{"compound": "RbIBr2", "space_group": "P63/mmc", "method": "PBEsol", "remark": "without LO-TO splitting", "highest-frequency Γ mode without LO–TO splitting [1/cm]": 207}
{"compound": "Ga2TeSe2", "space_group": "I4_1md", "system": "Te_i", "method": "r²SCAN+rVV10 with HSE06 band edges", "remark": "further charges may be stable", "E(2+/0) - E_VBM [eV]": 0.30, "E_CBM - E(2+/0) [eV]": 2.23, "E(0/2-) - E_VBM [eV]": 2.28, "E_CBM - E(0/2-) [eV]": 0.24}
{"compound": "MnAl2WO8", "space_group": "Cmmm", "method": "r²SCAN+U and HSE06", "high-frequency dielectric constant ε_∞": 5.05, "vibrational part of the static dielectric constant": 23.6, "index of refraction": 2.25, "optical birefringence": 0.463, "reflectivity below the band gap": 0.147, "α_e [Å³ per formula unit]": 15.8}
{"compound": "C6H9N15O4", "space_group": "P-1", "method": "r²SCAN+rVV10", "electron effective mass m_n* (density of states) [m_0]": 14, "effective density of states for electrons at room temperature [cm⁻³]": 1.3e+21, "energy separation between the two lowest conduction bands [eV]": 0.06, "hole effective mass m_p* [m_0]": 6.3, "hole DOS effective mass [m_0]": 7.1, "VB effective density of states at room temperature [cm⁻³]": 4.7e+20}
{"compound": "Sr2CoTaO6(100)", "space_group": "Fm-3m", "system": "Sr2O2-terminated, with CoTaO4 beneath, from the bulk band edges", "method": "r²SCAN+U", "surface electron affinity [eV]": 1.48}
{"compound": "α-lanthanum sesquisulfide", "system": "conduction electrons", "method": "HSE06 + SOC", "Seebeck coefficient at 600 K and a carrier concentration of 1e+18 cm⁻³ [μV/K]": -478, "Seebeck coefficient at 600 K and a carrier concentration of 1e+19 cm⁻³ [μV/K]": -282, "Seebeck coefficient at 600 K and a carrier concentration of 1e+20 cm⁻³ [μV/K]": -111}
{"compound": "KBrCl", "space_group": "C2/m", "method": "r²SCAN+rVV10", "effective electron mass at 19° to the a direction [m_0]": 0.63, "electron m* (∥ b) [m_0]": 6.6, "electron effective mass at 19° from the normal to the ab plane [m_0]": 31}
{"compound": "Cd2SPo", "space_group": "I-42d", "method": "LDA", "elastic stiffness constant C44 [GPa]": 20.51, "Hill-averaged Poisson ratio": 0.393, "polycrystalline P-wave velocity [km/s]": 3.371, "transverse sound velocity v_t of the polycrystalline aggregate [km/s]": 1.413, "Debye temperature derived from elastic moduli [K]": 155.0}
{"compound": "Zr3TiN4", "space_group": "R-3m", "method": "r2SCAN", "resistivity–mean free path product along the worst axis [×10⁻¹⁶ Ω m²]": 8.73}
{"compound": "Sr2FeTeO6", "space_group": "P-1", "method": "r²SCAN+U", "energy above the ground-state hull [meV per atom]": 18, "theoretical density [g/cm^3]": 5.89, "formation enthalpy with spin-orbit coupling [eV per atom]": -2.287}
{"compound": "lanthanum yttrium oxide (LaYO3)", "space_group": "P-6m2", "method": "PET-OMat-S+D3(BJ) (machine-learned potential)", "cell volume per atom [Å³ per atom]": 20.5}
{"compound": "Sc5Ni2Sb", "space_group": "I4/mcm", "method": "r2SCAN", "G [GPa]": 24.3, "Young's modulus E [GPa]": 66.2, "Poisson's coefficient ν": 0.36, "theoretical density [g/cm^3]": 4.86, "bulk modulus B [GPa]": 79.8, "universal anisotropy factor A_U": 1.9}
{"compound": "cubic double perovskite Rb2NaBiF6", "method": "r2SCAN", "second-order elastic constant C11 [GPa]": 79.4, "second-order elastic constant C12 [GPa]": 18.9, "second-order elastic constant C44 [GPa]": 14.2}
{"compound": "YCu4Au3O12", "space_group": "Im-3", "method": "r2SCAN", "energy offset ΔE to the next same-spin valence band [eV]": 0.00}
{"compound": "perovskite potassium cobalt trifluoride", "method": "r²SCAN+U", "3p-projected electron count per K site in the occupied bands": 6.0, "mean energy of the filled potassium 3p states measured from the valence band edge [eV]": -11.80, "3d-projected electron count per Co site in the occupied bands": 7.1, "mean energy of the filled cobalt 3d states measured from the valence band edge [eV]": -2.15, "2p-projected electron count per F site in the occupied bands": 5.8, "mean energy of the filled fluorine 2p states measured from the valence band edge [eV]": -3.82}
{"compound": "Zr2PdH2", "space_group": "I4/mmm", "method": "r2SCAN", "4d-projected local density of states at the Fermi level per eV per zirconium atom": 1.28, "4d-projected local density of states at the Fermi level per eV per palladium atom": 0.35, "1s-projected local density of states at the Fermi level per eV per hydrogen atom": 0.046}